First-principles data

With HSE06, we obtain for TiVSi in P4/nmm, tetragonal (uniaxial strain ∥ [100]: +2%, transverse dimensions constant) a lowest optical phonon at the zone centre (negative if imaginary) of 164.4 cm⁻¹. With PBEsol, we obtain for beta-MoB2 in R-3m, rhombohedral a lowest optical phonon at the zone centre (negative if imaginary) of 194.2 cm⁻¹. Calculations on TaNb2N in Cmmm, orthorhombic with PBEsol yield a lowest optical phonon at the zone centre (negative if imaginary) of 106.1 cm⁻¹. Calculations on AlZrSiN in P63mc with MACE-MPA-0 (machine-learned potential) (remark: doubtful: it relaxed to a cell whose proportions differ from the given one's by over 8%) yield a lowest optical phonon at the zone centre (negative if imaginary) of -33.03 cm⁻¹. Calculations on SnPtS2Se2 in C2/m (+1.6% uniaxial strain along [001]) with PET-MAD-S 1.6+D3(BJ) (machine-learned potential) yield a lowest optical phonon at the zone centre (negative if imaginary) of 86.85 cm⁻¹. Calculations on K2NaAgF6 in Fm-3m, cubic with SevenNet-0 (machine-learned potential) yield a lowest optical phonon at the zone centre (negative if imaginary) of -75.57 cm⁻¹. With PET-MAD-S 1.6 (machine-learned potential), we obtain for Al3B2As4Sb in R3m, rhombohedral a lowest optical phonon at the zone centre (negative if imaginary) of 44.56 cm⁻¹. With MACE-MPA-0 (machine-learned potential), we obtain for MgPt2Al in I4/mmm, tetragonal (in the MgPt2In lattice) a lowest optical phonon at the zone centre (negative if imaginary) of 35.75 cm⁻¹. Calculations on NaAlBiH in P63mc, hexagonal with WC yield a lowest optical phonon at the zone centre (negative if imaginary) of 31.41 cm⁻¹. With MACE-MPA-0 (machine-learned potential), we obtain for ordered Ag2Si0.5Ge0.5Se3 in Cm, monoclinic a lowest optical phonon at the zone centre (negative if imaginary) of 23.87 cm⁻¹. With PET-OMat-S+D3(BJ) (machine-learned potential), we obtain for C15H10O2 in P-1, triclinic a lowest optical phonon at the zone centre (negative if imaginary) of 41.65 cm⁻¹. With PET-OMat-S (machine-learned potential), we obtain for Hf2Co in I4/mcm, tetragonal a lowest optical phonon at the zone centre (negative if imaginary) of 77.65 cm⁻¹.